{"formula": "huntite-type HoAl3(BO3)4", "case": "antisite aluminum on the holmium sublattice (AlHo)", "xc": "r2SCAN with HSE06 band edges", "emission width at 300 K (hole capture at charge -1) [eV]": 0.88}
{"formula": "hexagonal Y3CuGeS7", "sg": "P63", "case": "magnesium-for-yttrium substitution (MgY)", "xc": "r2SCAN with HSE06 band edges", "remark": "further charges may be stable", "emission width at 300 K (electron capture at charge 0) [eV]": 0.33}